Simulation summary

- hexagonal delafossite ScCuO2, under +1.12% shear between [0001] and [11-20]: rigid-ion Morse (force field) energy relative to the unstrained cell -0.046 meV/atom, shear stress -0.103 GPa
- LiCo2P3O10 (space group P21/m, no. 11): HSE06 hybrid DFT calculated band gap 4.67 eV
- Chevrel-phase YMo6S8 (space group R-3, no. 148): r2SCAN meta-GGA (remark: metallic, and in good metals electrons carry most of the heat) bulk over shear modulus 2.05, longitudinal sound speed 5.30 km/s, transverse sound speed 2.88 km/s, mean sound speed 3.21 km/s, Debye temperature 364 K, minimum lattice thermal conductivity 0.89 W/(m K)
- NbCu3 (space group Pm-3m): SevenNet-0 (machine-learned potential) longitudinal speed of sound in a polycrystal 4.926 km/s, transverse speed of sound in a polycrystal 2.315 km/s, elastic Debye temperature 325.9 K